{"compound": "Ba2SrCaZr4O12", "space_group": "I4/mmm", "method": "AM05", "remark": "doubtful: it includes the strain energy of another functional's geometry", "mixing energy relative to BaSrZr2O6 and BaCaZr2O6 in the P4/mmm structure [meV atom⁻¹]": 0.370}